Calculated properties

| formula | space group | theory | cell volume (Z = 1) [Å³] |
|---|---|---|---|
| Nb3TiC2Sn2 | P3m1 | GGA-PBEsol | 122.2 |